Computed values

Crystal & Space group & System & Method & Remark & Result \\
\hline
Bi2AlTi6 & P-62m & - & DFT (r2SCAN) & - & reflection dip wavelength λ$_{dip}$ 400 nm; dip reflectivity R$_{dip}$ 42 % \\
HgCdAt4 & P-4m2 & - & hybrid DFT (HSE06) & - & computed E$_{g}$ 1.5 eV \\
LuCuO$_{2}$ & #166 & holes & r2SCAN + SOC & - & thermopower at 300 K for a doping level of 1e+18 cm⁻³ 793 μV/K; thermopower at 300 K for a doping level of 1e+19 cm⁻³ 594 μV/K; thermopower at 300 K for a doping level of 1e+20 cm⁻³ 396 μV/K; thermopower at 300 K for a doping level of 1e+21 cm⁻³ 199 μV/K \\
Ag$_{2}$HgSiSe$_{4}$ & #121 & n-type carriers & HSE06 + SOC & - & thermopower at 300 K for a doping level of 1e+18 cm⁻³ -226 μV/K; thermopower at 300 K for a doping level of 1e+19 cm⁻³ -80 μV/K; thermopower at 300 K for a doping level of 1e+20 cm⁻³ -24 μV/K \\
TaNiRuZn & #216 & - & DFT (r2SCAN) & - & ε$_{2}$ at 0.5 eV excluding the intraband (Drude) term 53; ε$_{2}$ at 0.75 eV excluding the intraband (Drude) term 29; ε$_{2}$ at 1 eV excluding the intraband (Drude) term 9.1; ε$_{2}$ at 1.25 eV excluding the intraband (Drude) term 16; ε$_{2}$ at 1.5 eV excluding the intraband (Drude) term 26; ε$_{2}$ at 2 eV excluding the intraband (Drude) term 26 \\
Y$_{2}$PtAg & #11 & - & DFT (r2SCAN) & - & volume-normalised absorption cross-section of a small spherical particle in water over 400–700 nm 28 μm²/μm³; volume-normalised absorption cross-section of a small spherical particle in water over 700–1350 nm 6.0 μm²/μm³ \\
GaAl3As3Sb & P3m1 & +2.4% biaxial strain in the (0001) plane, other dimensions held & DFT (PBEsol) & - & lowest zone-center optical phonon frequency (negative if imaginary) 44.12 1/cm \\
BaSiN2 & Cmce & (010) surface, ending in Ba over 2 N, from the bulk band edges & hybrid DFT (HSE06) & The ionisation energy lies outside the usual range, so it may be wrong & surface ionisation energy 2.0 eV \\
CuGaSiSe$_{4}$ & #82 & - & DFT (r2SCAN) & - & peak center of the strongest Raman line 182 1/cm; area percentage of the strongest Raman peak 49; Raman efficiency (strongest line) 4400 ×10⁻⁹ per cm per sr; summed Raman efficiency ΣS_i (all peaks) 9100 ×10⁻⁹ per cm per sr; average electronic contribution to the dielectric constant 7.46 \\
Ta$_{2}$RuPt & #139 & (1 0 0) face, 4.0 Å film & r2SCAN+D3(BJ)-ATM+SOC & - & workfunction 4.4 eV \\
MnCr$_{2}$Se$_{4}$ & #12 & - & r2SCAN shifted to the HSE06 gap & - & RI (long-wavelength limit) 3.26; clamped-ion dielectric permittivity ε(∞) 10.6; refractive index n (λ = 589 nm) 4.21; double refraction at long wavelengths 0.174; optical birefringence at 589 nm 0.660; energy at which direct absorption first reaches 1 per micrometre 1.71 eV \\
TaNi$_{2}$Al & #123 & - & PET-OMat-S (machine-learned potential) & - & lowest zone-center optical phonon frequency (negative if imaginary) 133.6 1/cm \\